{"compound": "Br₃H₂INp₂", "space_group": "P3m1, No. 156", "method": "r2SCAN+rVV10", "magnetic moment [μB/formula unit]": 0.00}
{"compound": "Ti₂VW", "space_group": "Fm-3m, No. 225", "method": "r2SCAN+rVV10", "magnetic moment [μB/formula unit]": 2.95}
{"compound": "Fe₂Ni₃Zn", "space_group": "P4/mmm, No. 123", "method": "r²SCAN", "total spin moment [μB per formula unit]": 7.31}
{"compound": "LiNb₃O₉Zn", "space_group": "P3c1, No. 158", "method": "r²SCAN", "magnetic moment [μB/formula unit]": 0.00}
{"compound": "AgBrCl₂Tl₂", "space_group": "P1, No. 1", "method": "r²SCAN", "magnetic moment per formula unit [μB]": 0.00}
{"compound": "AgAsCu₂O₄", "space_group": "P1, No. 1", "method": "r2SCAN+rVV10", "net magnetic moment per f.u. [Bohr magnetons]": 0.10}
{"compound": "CrF₄Sb", "space_group": "Pmn2₁, No. 31", "method": "r2SCAN+U", "net moment per formula unit [μB]": 0.00}
{"compound": "NaNi2F6", "space_group": "P63/mcm", "method": "r2SCAN+rVV10", "total magnetic moment [μB/formula unit]": 5.00}